DFT results

PET-OMAD-S (machine-learned potential) predicts that ZrAl in P4/mmm has a mean linear expansion coefficient α at 300 K of 9.136 10⁻⁶/K, a mode-averaged Grüneisen parameter at T = 300 K of 1.413, a heat capacity Cp at 300 K of 46.46 J/(mol K) and an entropy at 298.15 K of 57.92 J/(mol K). PBEsol, harmonic predicts that LiNiO₂ in I4₁/amd has an edge ratio ν_high/ν_low of the lowest-frequency vibrational band gap calculated with PBEsol (1 if no gap opens) of 1.03, a PBEsol zero-point energy of 69.0 meV/atom, a vibrational contribution to the entropy at T = 298 K from DFT-PBEsol of 63.2 J/(mol K) and a vibrational heat capacity at 298 K from PBEsol harmonic phonon calculations of 76.0 J/(mol K). PET-OMat, harmonic (on a structure that the potential relaxed and DFT didn't) gives NaAlCrF₆ in Pc (element: Cr) an ω_upper/ω_lower of the lowest phonon gap (MLIP, 1 if none) of 1.03, a zero-point vibrational energy (ZPVE) from a machine-learning interatomic potential of 54.4 meV/atom, a MLIP vibrational entropy S_vib at 298 K of 203.4 J/(mol K), a constant-volume heat capacity CV at 298 K (MLIP, harmonic approximation) of 186.3 J/(mol K) and a Cr-projected average phonon frequency ⟨ω⟩ (ML potential) of 210 1/cm. PBEsol, harmonic, at constant volume gives CdB₂O₄ in Ama2 a vibrational heat capacity at 298 K from PBEsol harmonic phonon calculations of 100.1 J/(mol K). PET-MAD, harmonic (on a structure that the potential relaxed and DFT didn't) predicts that CsNaSe in P4/nmm (element: Cs) has an ω_upper/ω_lower of the lowest phonon gap (MLIP, 1 if none) of 1.06, a zero-point vibrational energy (ZPVE) from a machine-learning interatomic potential of 19.2 meV/atom, a MLIP vibrational entropy S_vib at 298 K of 138.9 J/(mol K), a constant-volume heat capacity CV at 298 K (MLIP, harmonic approximation) of 72.9 J/(mol K), a Cs-projected average phonon frequency ⟨ω⟩ (ML potential) of 54 1/cm and an rms displacement of Cs along one axis at 298 K from a machine-learned potential of 0.159 Å. r2SCAN+rVV10, harmonic, at constant volume gives ordered YSb₀.₅As₀.₅ in R3̄m a CV(298 K) from r2SCAN harmonic phonons of 48.0 J/(mol K). PET-OMAD, anharmonic (SCPH), at 300 K (on a structure that the potential relaxed and DFT didn't) gives RbSbTe2 in R-3m (temperature: 300) a SCPH atomic volume at 300 K using a machine learning interatomic potential of 37.27 Å3/atom and a vibrational entropy at 300 K by SCPH in a learned potential of 204.8 J/(mol K). a learned potential, harmonic, at constant volume, on a structure that the potential relaxed and DFT didn't gives ordered Cs₀.₅Rb₀.₅VF₃ in Fm3̄m (element: V) a constant-volume heat capacity CV at 298 K (MLIP, harmonic approximation) of 110.5 J/(mol K).